Calculated properties

| Compound | Space group | Method | Result |
|---|---|---|---|
| VNi9Zn2 | P4/mmm | r2SCAN | occupation n_3d per V atom 4.0; E_F-referenced center of mass of the occupied V 3d partial DOS -2.76 eV; occupation n_3d per Ni atom 8.9; E_F-referenced center of mass of the occupied Ni 3d partial DOS -2.03 eV; occupation n_3d per Zn atom 10; E_F-referenced center of mass of the occupied Zn 3d partial DOS -7.24 eV |
| palladium gold fluoride (PdAuF₆) | No. 2 | r2SCAN | occupation n_4d per Pd atom 7.6; occupied Pd 4d band center relative to the valence band maximum -3.94 eV; occupation n_5d per Au atom 9.0; occupied Au 5d band center relative to the valence band maximum -2.35 eV; occupation n_2p per F atom 5.5; occupied F 2p band center relative to the valence band maximum -3.83 eV |
| intermetallic LaSc₅Al₃ | No. 193 | r2SCAN | occupation n_5d per La atom 2.8; E_F-referenced center of mass of the occupied La 5d partial DOS -1.49 eV; occupation n_4f per La atom 0.1; E_F-referenced center of mass of the occupied La 4f partial DOS -0.86 eV; occupation n_3d per Sc atom 1.8; E_F-referenced center of mass of the occupied Sc 3d partial DOS -1.24 eV |
| intermetallic Zr₃Co₂Au₃ | No. 189 | r2SCAN | occupation n_4d per Zr atom 3.2; E_F-referenced center of mass of the occupied Zr 4d partial DOS -2.51 eV; occupation n_3d per Co atom 7.9; E_F-referenced center of mass of the occupied Co 3d partial DOS -1.86 eV; occupation n_5d per Au atom 9.6; E_F-referenced center of mass of the occupied Au 5d partial DOS -5.17 eV |
| CuF₂·2H₂O | No. 12 | r2SCAN+U+rVV10 | occupation n_2p per F atom 5.7; occupied F 2p band center relative to the valence band maximum -2.51 eV |
| Ba3Ir2Sn4 | C2/m | r2SCAN | occupation n_5p per Sn atom 3.2; E_F-referenced center of mass of the occupied Sn 5p partial DOS -2.37 eV |
| scandium titanium zinc carbide (ScTi₂ZnC) | No. 123 | r2SCAN | occupation n_2p per C atom 3.5; E_F-referenced center of mass of the occupied C 2p partial DOS -3.27 eV |
| K₂Pd(SCN)₄ | No. 14 | r2SCAN | occupation n_2p per N atom 3.6; occupied N 2p band center relative to the valence band maximum -3.40 eV; occupation n_3p per S atom 4.2; occupied S 3p band center relative to the valence band maximum -2.82 eV |
| YbBO₂(OH) | No. 14 | r2SCAN | occupation n_5d per Yb atom 0.8; E_F-referenced center of mass of the occupied Yb 5d partial DOS -7.96 eV; occupation n_4f per Yb atom 13.9; occupation n_1s per H atom 0.1; E_F-referenced center of mass of the occupied H 1s partial DOS -9.28 eV |
| K3Ag2PdCl9 | P-3m1 | r2SCAN+rVV10 | occupation n_3p per Cl atom 5.5; E_F-referenced center of mass of the occupied Cl 3p partial DOS -2.77 eV |
| CaMgPd2Ge2 | P-3m1 | r2SCAN | occupation n_4d per Pd atom 9.4; E_F-referenced center of mass of the occupied Pd 4d partial DOS -3.61 eV; occupation n_4s per Ge atom 1.6; E_F-referenced center of mass of the occupied Ge 4s partial DOS -8.78 eV; occupation n_4p per Ge atom 3.4; E_F-referenced center of mass of the occupied Ge 4p partial DOS -2.96 eV |
| copper titanium telluride (Cu₃TiTe₄) | No. 215 | r2SCAN+rVV10 | occupation n_3d per Cu atom 9.7; E_F-referenced center of mass of the occupied Cu 3d partial DOS -2.50 eV; occupation n_3d per Ti atom 2.9; E_F-referenced center of mass of the occupied Ti 3d partial DOS -1.67 eV; occupation n_5s per Te atom 1.8; E_F-referenced center of mass of the occupied Te 5s partial DOS -11.06 eV |